formula & space group & functional & shear modulus [GPa] & Young's modulus [GPa] & Poisson ratio & density [g/cm³] & hydrostatic bulk modulus [GPa] & universal anisotropy index \\
\hline
Ni3OF5 & Amm2 & r²SCAN+U & 43.7 & 117 & 0.34 & 4.81 & 122 & 3.0 \\